| Formula | Symmetry | Method | Result |
|---|---|---|---|
| Mo2Se4Tc | P-1, #2 | r2SCAN+rVV10 | net magnetic moment 0.00 μB/atom |
| AuIn2Sc3 | P4/mmm, #123 | DFT-r2SCAN | states at Fermi level with spin-orbit coupling 0.63 per eV per atom |